Computed values

compound & space group & theory & result \\
\hline
orthorhombic Sb2Se3 & Pnma & PET-OMAD-S+D3(BJ) (machine-learned potential) & cell volume 491.5 Å³; number of atoms in the cell 20 \\
rhombohedral La$_{2}$SeS & No. 166 & r²SCAN & cell volume (hexagonal axes) 324.1 Å³; number of atoms in the cell 12 \\
β-W-type Nb$_{3}$In & - & r²SCAN & cell volume 149.4 Å³; number of formula units Z 2 \\
hexagonal IrCo$_{3}$ & No. 187 & MACE-MPA-0 (machine-learned potential) & cell volume (4 atoms) 48.42 Å³ \\
orthorhombic CaPtCd & No. 62 & r²SCAN & cell volume 265.0 Å³; number of formula units Z 4 \\
orthorhombic Ra$_{2}$ZnAs$_{2}$ & No. 72 & r2SCAN+rVV10 & cell volume (Z = 4) 647.0 Å³ \\
cubic TaMo$_{7}$ & No. 229 & r2SCAN+SOC & cell volume (16 atoms) 254.2 Å³; volume per atom 15.89 Å³ \\
tetragonal Sr$_{2}$AsH & No. 123 & GGA-PBEsol & cell volume (4 atoms) 102.1 Å³ \\
monoclinic SiGe & No. 8 & GFN1-xTB (tight binding) & cell volume 369.8 Å³; number of formula units Z 8 \\
orthorhombic Hf$_{2}$ZrRh$_{6}$Ga$_{3}$ & No. 71 & HSE & cell volume 367.2 Å³; number of atoms in the cell 24; volume per atom 15.30 Å³ \\
hexagonal KZnSb & No. 187 & AM05 & cell volume (3 atoms) 92.98 Å³; volume per atom 30.99 Å³ \\
Pb2SSe & R-3m & GGA-PBEsol & cell volume (hexagonal axes) 324.3 Å³; number of formula units Z 3; volume per atom 27.03 Å³ \\
orthorhombic LiEuPSe$_{4}$ & No. 40 & GGA-PBE & cell volume 731.1 Å³; number of formula units Z 4 \\
cubic Cu$_{2}$AuAl & No. 225 & GGA-PBEsol & cell volume 217.0 Å³; number of atoms in the cell 16 \\
trigonal KAcAu$_{2}$As$_{2}$ & No. 164 & r2SCAN+rVV10 & cell volume 155.9 Å³; number of atoms in the cell 6 \\
monoclinic SnGeI$_{4}$ & No. 10 & HSE06+D3 & cell volume (6 atoms) 217.7 Å³ \\